r2SCAN with spin–orbit coupling gives AuBr6Tl (space group P-1) a hole-band spin splitting of 0.00 meV, a k-linear spin-splitting coefficient of the valence band of 0.00 eV Å, a conduction-electron spin splitting of 0.00 meV and a spin-splitting coefficient α for conduction electrons of 0.00 eV Å.

AM05 gives Al2CuSc (space group P4/mmm) a min. optical phonon freq. at Γ (imag. as negative) of 129.1 cm^-1.

r2SCAN+D3(BJ)-ATM gives C22H32Se4 (space group P-1) a min. optical phonon freq. at Γ (imag. as negative) of 34.27 cm^-1.

OFR2 predicts that a Sc-on-Co substitution (ScCo) in delafossite CoO2Pd (space group R-3m) (sublattice concentration 1/7) (remark: doubtful: it includes the strain energy of another functional's geometry) has a substitutional energy of -4.56 eV.

r2SCAN+rVV10 predicts that C18H32MnN2O8P2(010) surface (space group P-1) (H-terminated, with H, CH (out of CH2O), 2 H (out of C2H3), H, C2H (out of C2H3), CO, HO (out of CH2O), H, P and 2 H beneath) has a Δz of surface H (positive away from the slab center) of 0.14 Å.

HSE06 predicts that LiNaS2Sr (space group P3m1) has a calculated minimum direct band gap of 4.40 eV.

HSE06 predicts that an O-on-F substitution (OF) in BaF7Ta (space group Pa-3) (Wyckoff 24d, x = 0.1, y = 0.13, z = 0.77) has a (+1/+2) CTL above the VBM of 0.49 eV, a (+1/+2) CTL below the CBM of 7.57 eV, a (0/+1) CTL above the VBM of 2.13 eV, a donor ionization energy (0/+1) of 5.94 eV, an acceptor ionization energy (−1/0) of 3.89 eV and a (−1/0) CTL below the CBM of 4.17 eV.

phonons at Γ and the response to a field (r2SCAN+rVV10) predicts that InRh3S6 (space group I41/amd) (temperature: 900, bands: hse06, carriers: holes, doping: 19) has a static relative permittivity supplied to AMSET of 14.0 and an effective POP energy of 21 meV.

r2SCAN+U gives CaF6V (space group P-1) a vibrational contribution to the free energy at 50 K of 52 meV per atom, a vibrational contribution to the free energy at 100 K of 49 meV per atom, a vibrational contribution to the free energy at 200 K of 35 meV per atom, a vibrational contribution to the free energy at 298 K of 13 meV per atom, a vibrational contribution to the free energy at 600 K of -95 meV per atom and a vibrational contribution to the free energy at 1000 K of -295 meV per atom.

PBEsol gives CsTmS2 (space group R-3m) (+2% biaxial strain in the (0001) plane, other dimensions held) (remark: doubtful: the reference from which the result counts may be unsound) a strain energy Es of -2.492 meV per atom.

r2SCAN gives VIr3 on GaAs(110) an energy per unit interface area of 0.87 J/m^2.

RPA+ on r2SCAN's orbitals gives migration of the Cl interstitial in magnesia (singly positive) (remark: this method missed its lab check) an activation energy for 3D migration of 2.37 eV.